DFT results

According to r²SCAN+rVV10 with HSE06 band edges, the HfN (100)/CuBS₂ (101) interface (remark: this method failed a lab check: a barrier's change between two metals on one substrate) has an n-type barrier height of 1.29 eV and a p-type barrier height of 1.45 eV.
According to r²SCAN+rVV10 with HSE06 band edges, the WSi₂ (001)/SrS (100) interface (remark: this method failed a lab check: a barrier's change between two metals on one substrate) has an n-type barrier height of 1.01 eV and a p-type barrier height of 2.41 eV.
According to r²SCAN with hybrid band edges, Ge covered by Ti₀.₆Al₀.₄O₁.₈ (remark: a learned potential made the glass; this method failed its lab check) has a conduction band offset (CBO, Ti₀.₆Al₀.₄O₁.₈ minus Ge) of 1.26 eV and a valence band offset (VBO, barrier for holes from Ge into Ti₀.₆Al₀.₄O₁.₈) of 3.468 eV.
According to r²SCAN+rVV10 with HSE06 band edges, the CrB (111)/KCuO₂ (010) interface (remark: this method failed a lab check: a barrier's change between two metals on one substrate) has an n-type barrier height of 1.66 eV and a p-type barrier height of 1.28 eV.
According to r²SCAN+rVV10 with HSE06 band edges, P3121 IrGe4(0001) on Fm-3m K2Pt(111) (remark: this method failed a lab check: a barrier's change between two metals on one substrate) has an n-type barrier height of 0.22 eV and a p-type barrier height of 1.61 eV.
At the r²SCAN+rVV10 with HSE06 band edges level, Pm-3n V3Sn(111) on P-3m1 CaO2H2(0001) (remark: this method failed a lab check: a barrier's change between two metals on one substrate) shows an n-type barrier height of 1.58 eV and a p-type barrier height of 4.56 eV.
At the r²SCAN with HSE06 band edges level, Tl in contact with ZnTe (001) (remark: this method failed a lab check: a barrier's change between two contacts on one III–V crystal; this method failed a lab check: a barrier's change between two nitrides or other such compounds on Si or Ge) shows an n-type barrier height of 1.39 eV and a p-type barrier height of 0.57 eV.
According to r²SCAN+rVV10 with HSE06 band edges, the Nb (110)/ZnGa₂O₄ (110) interface (remark: this method failed a lab check: a barrier's change between two metals on one substrate) has an n-type barrier height of 0.390 eV and a p-type barrier height of 4.03 eV.
At the r²SCAN with HSE06 band edges level, FeAs on 6H-SiC(0001) (remark: this method failed its lab check) shows an n-type barrier height of 1.27 eV and a p-type barrier height of 1.64 eV.
According to r²SCAN+rVV10 with HSE06 band edges, the β-MoTe₂ (001)/Rb₂PbCl₆ (111) interface (remark: this method failed a lab check: a barrier's change between two metals on one substrate) has an n-type barrier height of 0.10 eV and a p-type barrier height of 2.18 eV.
According to r²SCAN with HSE06 band edges, LaC2 on H-terminated diamond(110) (remark: this method failed its lab check) has an n-type barrier height of 3.53 eV and a p-type barrier height of 1.77 eV.
According to r²SCAN with HSE06 band edges, Ni₂B in contact with AlSb (001) (remark: this method failed its lab check) has an n-type barrier height of 1.06 eV and a p-type barrier height of 0.51 eV.
At the r²SCAN with HSE06 band edges level, VNi2Ga on c-BN(110) (remark: this method failed its lab check) shows an n-type barrier height of 2.71 eV and a p-type barrier height of 3.07 eV.
According to r²SCAN with HSE06 band edges, LaPt2 on AlP(110) (remark: this method failed its lab check) has an n-type barrier height of 0.65 eV and a p-type barrier height of 1.61 eV.
According to r²SCAN with HSE06 band edges, Ta₂Ni in contact with BP (001) (remark: this method failed its lab check) has an n-type barrier height of 1.21 eV and a p-type barrier height of 0.73 eV.
According to r²SCAN with hybrid band edges, amorphous Y0.7Pr0.3O1.5 on monolayer MoS2 (remark: a learned potential made the glass; this method failed its lab check; 4f levels left out) has a conduction band offset (CBO, Y₀.₇Pr₀.₃O₁.₅ minus MoS₂) of 3.419 eV and a valence band offset (VBO, barrier for holes from MoS₂ into Y₀.₇Pr₀.₃O₁.₅) of -0.062 eV.
At the HSE06 level, S in place of Ge or Si at the interface of NiSi0.5Ge0.5(010) on Si0.5Ge0.5(001) (1.62×10¹⁴ per cm²) (remark: a lone dopant may differ; an idealized interface; the same calculation in r2SCAN failed its lab check) shows a Schottky barrier height for electrons of 0.72 eV and a valence-band Schottky barrier of 0.20 eV.
At the r²SCAN with HSE06 band edges level, K in contact with BP (110) (remark: this method failed a lab check: a barrier's change between two contacts on one III–V crystal; this method failed a lab check: a barrier's change between two nitrides or other such compounds on Si or Ge) shows an n-type barrier height of 1.14 eV and a p-type barrier height of 0.805 eV.
At the r²SCAN+rVV10 with HSE06 band edges level, the Ni (100)–1L ZrSe₃ interface (remark: the sheet didn't stay whole; this method failed a lab check: a barrier's change between two contacts, against spectra) shows an n-type barrier height of 0.155 eV and a p-type barrier height of 1.07 eV.
According to r²SCAN+rVV10 with HSE06 band edges, the Pd₄S (100)/BeAl₂O₄ (101) interface (remark: this method failed a lab check: a barrier's change between two metals on one substrate) has an n-type barrier height of 4.91 eV and a p-type barrier height of 3.49 eV.
At the r²SCAN+rVV10 with HSE06 band edges level, the CrSb (101̄1)/Ca₄As₂O (001) interface (remark: this method failed a lab check: a barrier's change between two metals on one substrate) shows an n-type barrier height of 1.05 eV and a p-type barrier height of 0.810 eV.
According to r²SCAN with HSE06 band edges, VPd₂ in contact with InP (110) (remark: this method failed its lab check) has an n-type barrier height of 0.30 eV and a p-type barrier height of 1.03 eV.
According to r²SCAN+rVV10 with HSE06 band edges, the SrTl (100)/PtO₂ (110) interface (remark: this method failed a lab check: a barrier's change between two metals on one substrate) has an n-type barrier height of 0.979 eV and a p-type barrier height of 1.13 eV.
According to r²SCAN+rVV10 with HSE06 band edges, Pm-3m NiAl(110) on P21/m TiS3(001) (remark: this method failed a lab check: a barrier's change between two metals on one substrate) has an n-type barrier height of 0.18 eV and a p-type barrier height of 0.91 eV.